Within r2SCAN+D3(BJ)-ATM, rhombohedral Zr3O [R-3c] is found to have a heat of formation of -1.55 eV atom⁻¹.

monoclinic Sr8Ag2Zn [C2/m] was studied in r²SCAN, where its heat of formation equals -0.08 eV atom⁻¹.

Within r²SCAN, a randomly mixed alloy of ScxZr1−xNi2Sn (x = 0.5) [Fm-3m] is found to have a heat of formation of -0.51 eV atom⁻¹.

Within r2SCAN+rVV10, monoclinic Hf4PtS10 [C2/m] (remark: doubtful: it includes the strain energy of another functional's geometry) is found to have a heat of formation of -1.58 eV atom⁻¹.

monoclinic Mg4Mo2O9 [C2/c] was studied in HSEsol, where its heat of formation equals -2.45 eV atom⁻¹.

Within r2SCAN0, CaIrO3 [Cmcm] is found to have a heat of formation of -1.92 eV atom⁻¹.

Within r2SCAN+rVV10, TlSe-type In0.5Ga0.5Te is found to have a heat of formation of -0.35 eV atom⁻¹.

orthorhombic NbTiSi [Fmmm] was studied in PET-OMat-S (machine-learned potential), where its heat of formation equals -0.65 eV atom⁻¹.

Within r²SCAN, Ag3GeS4 [Pmn21] is found to have a heat of formation of -0.23 eV atom⁻¹.

triclinic Tl4H4Te2O10·10H2O [P-1] was studied in r2SCAN+rVV10, where its heat of formation equals -1.06 eV atom⁻¹.

Cd4GeSe6 [Cc] was studied in r2SCAN+rVV10, where its heat of formation equals -0.61 eV atom⁻¹.

orthorhombic PbIn2S4 [Pnma] was studied in r2SCAN+rVV10, where its heat of formation equals -0.77 eV atom⁻¹.

tetragonal NaCu2VSe4 [P-42m] was studied in r2SCAN+rVV10, where its heat of formation equals -0.69 eV atom⁻¹.

wurtz-stannite Cu2CdSiS4 was studied in r²SCAN, where its heat of formation equals -0.64 eV atom⁻¹.

Within r2SCAN+D3(BJ), XeBr2 [I4/mmm] is found to have a heat of formation of -0.11 eV atom⁻¹.

SiF4 [I-43m] was studied in r2SCAN+rVV10, where its heat of formation equals -3.40 eV atom⁻¹.

Rb10Au4Se [R-3m] was studied in r²SCAN, where its heat of formation equals -0.39 eV atom⁻¹.

Within r2SCAN+rVV10, Dy2CF2 [P-3m1] is found to have a heat of formation of -2.76 eV atom⁻¹.

Within r2SCAN+U, orthorhombic Sc2V3O6 [Pnma] is found to have a heat of formation of -2.88 eV atom⁻¹.

triclinic Ca2V2O7 [P-1] was studied in HSE06, where its heat of formation equals -2.86 eV atom⁻¹. Experiment gives Ca2V2O7 (P-1) a formation enthalpy of -2.9101 eV/atom (298 K).

cubic Nd3AlC [Pm-3m] was studied in r²SCAN, where its heat of formation equals -0.30 eV atom⁻¹.

rhombohedral Mg3B4O [R-3m] was studied in r²SCAN, where its heat of formation equals -0.84 eV atom⁻¹.

Within r²SCAN, trigonal W2MoSi2C5 [P3m1] is found to have a heat of formation of 0.27 eV atom⁻¹.

monoclinic Rb2Pa2PuTe6 [C2/m] was studied in r2SCAN+rVV10, where its heat of formation equals -1.23 eV atom⁻¹.

Within PET-OMat-S (machine-learned potential), tetragonal SnSi5C6 [P-4m2] is found to have a heat of formation of -0.03 eV atom⁻¹.

trigonal Cs3KNa2Bi2 [P3m1] was studied in r2SCAN+rVV10, where its heat of formation equals -0.52 eV atom⁻¹.

Within BEEF-vdW, orthorhombic In5Al [Cmmm] (remark: doubtful: it includes the strain energy of another functional's geometry) is found to have a heat of formation of 0.11 eV atom⁻¹.

NbFeCo4 [F-43m] was studied in HSE06 (remark: doubtful: it includes the strain energy of another functional's geometry), where its heat of formation equals -0.02 eV atom⁻¹.

Within r²SCAN, monoclinic AlWO4 [C2/m] is found to have a heat of formation of -2.71 eV atom⁻¹.

Within r2SCAN+rVV10, monoclinic C6H3O4N2Cl [P21/c] is found to have a heat of formation of -0.09 eV atom⁻¹.

Within AM05, trigonal ordered Mg0.5Cd0.5S [P3m1] is found to have a heat of formation of -0.97 eV atom⁻¹.

Within SOGGA11, monoclinic Ag2In [C2/c] is found to have a heat of formation of -0.06 eV atom⁻¹.